Calculated properties

Compound & Space group & Functional & Net moment [μB per formula unit] \\
\hline
rock-salt InSb & Fm-3m & r2SCAN & 0.00 \\